- VW<sub>7</sub> (P4/mmm): r2SCAN meta-GGA (remark: metallic, and in good metals electrons carry most of the heat) electronic thermal conductivity LσT at 300 K (Wiedemann–Franz) 150 W m⁻¹ K⁻¹, K/μ 2.09, speed of sound (longitudinal) 5.29 km/s, transverse wave speed c<sub>T</sub> 2.86 km/s, average speed of sound 3.19 km/s, T<sub>Debye</sub> 380 K, κ<sub>ph</sub>,min 0.98 W m⁻¹ K⁻¹
- Sr<sub>3</sub>W<sub>2</sub>O<sub>9</sub> (R-3c), valence-band holes: r2SCAN with spin–orbit coupling maximum S²σ/τ at 300 K 7.1 ×10¹⁰ W/(m K² s), maximum S²σ/τ at 600 K 11 ×10¹⁰ W/(m K² s), maximum S²σ/τ at 900 K 11 ×10¹⁰ W/(m K² s)
- Ba<sub>3</sub>Ag<sub>4</sub>In<sub>2</sub> (C2/m): r2SCAN meta-GGA density of states at the Fermi level 0.65 per eV per atom
- gamma-copper(I) iodide (F-43m): r2SCAN+rVV10 formation enthalpy -0.17 eV per atom; vs measured: formation enthalpy -67.8 kJ/mol (298.15 K)